First-principles data

At the r²SCAN level, Ti2MnNi2Al5 [P4/mbm] shows an electrons per atom (filled shells, Ti 3d) of 2.9, a band centre from the Fermi level (filled shells, Ti 3d) of -1.93 eV, an electrons per atom (filled shells, Mn 3d) of 5.7, a band centre from the Fermi level (filled shells, Mn 3d) of -2.82 eV, an electrons per atom (filled shells, Ni 3d) of 8.9 and a band centre from the Fermi level (filled shells, Ni 3d) of -2.76 eV.
At the r²SCAN level, TiTa2Ru [#139] shows a permittivity at 633 nm (ε1) of 3.0 and a permittivity at 633 nm (ε2) of 24.
According to r2SCAN shifted to the HSE06 gap + SOC, PaF5 [I4/m] has an onset of direct absorption at 1 per μm of 6.38 eV, a calculated onset above band gap of 0.19 eV, an onset of direct absorption at 10 per μm of 7.50 eV, a direct absorption at 589 nm of 0.00 per μm and an efficiency of an ideal solar cell 0.5 μm thick by direct absorption of 0.0 %.
At the r²SCAN level, Sc2MgGa2 [P4/mbm] shows a density of 4.24 g/cm³, an energy above competing phases of -8 meV/atom, a cohesive energy of 3.66 eV/atom and a states at Fermi level of 0.60 per eV per atom.
According to r2SCAN+rVV10, Ag2TaSe4 [#111] has a resistivity times mean free path along worst axis of 31.6 ×10⁻¹⁶ Ω m².
At the r2SCAN+U level, rhombohedral FeF3 shows a magnetic moment of 0.00 μB/atom.
At the r2SCAN+U level, Cs2KVF6 [#166] shows a bulk modulus of 40 GPa.
According to r²SCAN, Ta2MoO8 [#35] has a longest distance from O to its first shell of neighbours of 2.210 Å.